Calculated properties

[PBEsol] Sr3CaCl4Br4 (space group Cm): modulus of rigidity (Hill average) = 10.30 GPa, Hill Young's modulus E_H = 26.85 GPa, highest Γ-point phonon frequency of the simulation cell = 208.2 cm-1, formation energy referenced to the P21/m phases of SrClBr and CaClBr = 3.333 meV atom⁻¹, ν (Hill average) = 0.303, polycrystalline longitudinal sound velocity = 3.246 km/s
[PET-MAD-S 1.6 (machine-learned potential)] Cd2Zn2SeS3 (space group C2): modulus of rigidity (Hill average) = 23.07 GPa, Hill Young's modulus E_H = 61.79 GPa, ν (Hill average) = 0.339, polycrystalline longitudinal sound velocity = 4.452 km/s, polycrystalline transverse sound velocity = 2.196 km/s, θ_D from elastic constants = 258.0 K
[CAM-B3LYP] MgCdZn2S4 (space group I-42m): modulus of rigidity (Hill average) = 29.06 GPa, Hill Young's modulus E_H = 76.43 GPa, C11 = 90.96 GPa, C12 = 56.80 GPa, C13 = 57.07 GPa, C33 = 95.72 GPa
[HSE06] K2AsOF5 (space group I4mm): modulus of rigidity (Hill average) = 8.78 GPa, Hill Young's modulus E_H = 22.97 GPa, C11 = 33.22 GPa, C12 = 13.85 GPa, C13 = 14.04 GPa, C33 = 29.92 GPa
[PBEsol] FeIr4Zn2Sn (space group P4/mmm): modulus of rigidity (Hill average) = 91.66 GPa, Hill Young's modulus E_H = 244.0 GPa, C11 = 384.1 GPa, C12 = 133.2 GPa, C13 = 201.4 GPa, C33 = 323.4 GPa
[SevenNet-l3i5 (machine-learned potential)] La2W2C3 (space group C2/m): modulus of rigidity (Hill average) = 39.03 GPa, Hill Young's modulus E_H = 105.8 GPa, ν (Hill average) = 0.355, polycrystalline longitudinal sound velocity = 4.309 km/s, polycrystalline transverse sound velocity = 2.043 km/s, θ_D from elastic constants = 264.7 K
[PET-OMAD-S (machine-learned potential)] Ca2GaTe4 (space group P21/m): modulus of rigidity (Hill average) = 15.14 GPa, Hill Young's modulus E_H = 39.16 GPa, ν (Hill average) = 0.293, polycrystalline longitudinal sound velocity = 3.119 km/s, polycrystalline transverse sound velocity = 1.688 km/s, θ_D from elastic constants = 181.6 K
[PET-OMat-S (machine-learned potential)] Cd2NiC10N4O8H14Cl4 (space group P-1): modulus of rigidity (Hill average) = 8.77 GPa, Hill Young's modulus E_H = 22.80 GPa, ν (Hill average) = 0.300, polycrystalline longitudinal sound velocity = 3.710 km/s, polycrystalline transverse sound velocity = 1.984 km/s, θ_D from elastic constants = 281.4 K
[SevenNet-l3i5 (machine-learned potential)] HfZrTi2Nb2N6 (space group Amm2): modulus of rigidity (Hill average) = 109.4 GPa, Hill Young's modulus E_H = 289.1 GPa, highest Γ-point phonon frequency of the simulation cell = 547.3 cm-1, ν (Hill average) = 0.322, polycrystalline longitudinal sound velocity = 7.201 km/s, polycrystalline transverse sound velocity = 3.693 km/s
[PET-OMAD-S (machine-learned potential)] Cs2AgRhCl6 (space group Fm-3m): modulus of rigidity (Hill average) = 13.48 GPa, Hill Young's modulus E_H = 36.00 GPa, C11 = 54.39 GPa, C12 = 27.46 GPa, C44 = 13.49 GPa, ν (Hill average) = 0.335
[PBEsol] CsRb2Na3As2 (space group R-3m): modulus of rigidity (Hill average) = 5.98 GPa, Hill Young's modulus E_H = 15.47 GPa, C11 = 19.14 GPa, C12 = 6.92 GPa, C13 = 8.27 GPa, C33 = 30.28 GPa
[PET-OMat-S (machine-learned potential)] Pb3SnSeTe3 (space group P4/mmm): modulus of rigidity (Hill average) = 19.68 GPa, Hill Young's modulus E_H = 50.66 GPa, C11 = 64.07 GPa, C12 = 42.41 GPa, C13 = 10.96 GPa, C33 = 100.1 GPa
[MACE-MPA-0 (machine-learned potential)] Co2Ni2GeSi (space group P4mm), on the lattice of Pt2Ni2GeSi: modulus of rigidity (Hill average) = 38.77 GPa, Hill Young's modulus E_H = 100.8 GPa, C11 = 105.5 GPa, C12 = 71.97 GPa, C13 = 59.14 GPa, C33 = 175.3 GPa
[SevenNet-l3i5+D3(BJ) (machine-learned potential)] Bi4SeS3Te2 (space group Pm): modulus of rigidity (Hill average) = 13.22 GPa, Hill Young's modulus E_H = 34.24 GPa, highest Γ-point phonon frequency of the simulation cell = 232.3 cm-1, formation energy referenced to the R-3m phases of Bi2Se2Te and Bi2S2Te = 0.979 meV atom⁻¹, ν (Hill average) = 0.295
[PET-OMat-S (machine-learned potential)] Sr2IrRhIn4 (space group Amm2): modulus of rigidity (Hill average) = 20.47 GPa, Hill Young's modulus E_H = 53.71 GPa, ν (Hill average) = 0.312, polycrystalline longitudinal sound velocity = 3.102 km/s, polycrystalline transverse sound velocity = 1.622 km/s, θ_D from elastic constants = 185.3 K
[MACE-MPA-0 (machine-learned potential)] SnGeSi2O8 (space group Pm): modulus of rigidity (Hill average) = 140.2 GPa, Hill Young's modulus E_H = 349.2 GPa, ν (Hill average) = 0.245, polycrystalline longitudinal sound velocity = 8.735 km/s, polycrystalline transverse sound velocity = 5.076 km/s, θ_D from elastic constants = 790.4 K